First-principles data

Within r²SCAN, Tl2SiTe3 [P-1] is found to have a volume of the unit cell (Z = 2) of 421.3 Å³.
Within r2SCAN+U, monoclinic O5PSrV [C2/c] is found to have a unit cell volume (32 atoms) of 390.1 Å³.
Within PET-OMAD-S (machine-learned potential), hexagonal CuRu2 [P6_3/mmc] is found to have a unit-cell volume (6 atoms) of 77.79 Å³.
rhombohedral BiLiO6Ti2 [R3] was studied in MACE-MPA-0 (machine-learned potential), where its unit cell volume (hexagonal axes) equals 353.4 Å³ and its number of atoms in the cell equals 30.
trigonal AgBa6P [P-31c] was studied in r²SCAN, where its volume of the unit cell equals 872.6 Å³ and its number of formula units Z equals 2.
Within MACE-MPA-0 (machine-learned potential), monoclinic Al4BaGeSi3Zr [Pm] is found to have a volume of the conventional unit cell (10 atoms) of 211.8 Å³ and a volume per atom of 21.18 Å³.
Within PBEsol, trigonal Co2Fe3Mn [P-3m1] is found to have a unit cell volume of 65.55 Å³ and a number of atoms in the cell of 6.
Within r2SCAN+U+rVV10, tetragonal AuBr6NiRb2 [I4/mmm] is found to have a unit cell volume of 590.4 Å³, a number of formula units Z of 2 and a volume per atom of 29.52 Å³.
cubic AgCsF6TiTl [F-43m] was studied in PBE (remark: doubtful), where its unit cell volume (40 atoms) equals 732.5 Å³.
monoclinic AgHg2InS3Se [Cm] was studied in r²SCAN, where its cell volume equals 418.8 Å³ and its number of atoms in the cell equals 16.
monoclinic BiInNa2Te4 [P2/m] was studied in MACE-MPA-0 (machine-learned potential), where its unit cell volume (8 atoms) equals 258.9 Å³.
Within r²SCAN, monoclinic Ga2Mg7Pd2 [C2/m] is found to have a cell volume (22 atoms) of 409.2 Å³.
Within HSE06, orthorhombic CaO3V is found to have a unit cell volume of 214.2 Å³ and a number of formula units Z of 4.
Within mBEEF, hexagonal BiGeRb [P6_3mc] is found to have a volume of the unit cell (6 atoms) of 221.1 Å³.
Within PBEsol, orthorhombic BaBrIO4 [Aea2] is found to have a unit-cell volume of 547.2 Å³ and a number of atoms in the cell of 28.
Within r2SCAN+rVV10, rhombohedral Cs2In6Sc11 [R-3m] is found to have a cell volume (hexagonal axes) of 1740 Å³ and a number of formula units Z of 3.
wurtzite gallium(III) arsenide was studied in GFN1-xTB (tight binding), where its unit cell volume equals 96.31 Å³ and its number of atoms in the cell equals 4.
Within PBEsol, TiVO4 [P21/m] is found to have a cell volume of 190.7 Å³ and a number of atoms in the cell of 12.
tetragonal Ba6Bi3N2 [I4/mmm] was studied in PBEsol, where its cell volume V (22 atoms) equals 789.9 Å³ and its volume per atom equals 35.91 Å³.
hexagonal nickel monoaluminide [P-6m2] was studied in EAM (force field) (remark: doubtful: it relaxed to a cell whose proportions differ from the given one's by over 8%), where its conventional cell volume equals 27.31 Å³, its number of formula units Z equals 1 and its volume per atom equals 13.65 Å³.
Within r2SCAN+rVV10, monoclinic C12H19NO6 [P2_1] is found to have a unit cell volume of 621.7 Å³ and a number of atoms in the cell of 76.
Within PBE, monoclinic Si2TiZr [P2_1/m] is found to have a unit cell volume of 131.9 Å³ and a number of formula units Z of 2.
Within PBE, elpasolite Cs2F6KTb is found to have a cell volume V of 894.4 Å³ and a number of formula units Z of 4.
Within r²SCAN, cubic hafnium monofluoride [Fm-3m] is found to have a unit-cell volume of 115.1 Å³ and a number of atoms in the cell of 8.
tetragonal Ag2BrH [P4/nmm] was studied in PBE+D3, where its volume of the unit cell (8 atoms) equals 140.5 Å³ and its volume per atom equals 17.56 Å³.
orthorhombic C2LuNi [Amm2] was studied in LDA, where its cell volume (8 atoms) equals 86.88 Å³.
Within r²SCAN, tetragonal magnesium sulphide [P4mm] is found to have a conventional cell volume of 1427 Å³ and a number of atoms in the cell of 78.
Within WC, tetragonal Mg2PbTi [P4/mmm] is found to have a cell volume V of 80.75 Å³, a number of atoms in the cell of 4 and a volume per atom of 20.19 Å³.
Cd2SSe [P3m1] was studied in RPBE, where its volume of the conventional unit cell (4 atoms) equals 116.2 Å³ and its volume per atom equals 29.04 Å³.
Within r2SCAN0, monoclinic Cl4F2Rb2Sn [C2/m] is found to have a unit cell volume (Z = 2) of 479.8 Å³.
Within PBEsol, rock-salt CsF [Fm-3m] is found to have a volume of the unit cell (Z = 4) of 210.5 Å³.
Within HSE06, monoclinic GeHf3Si5 [C2] is found to have a unit cell volume (Z = 2) of 293.4 Å³.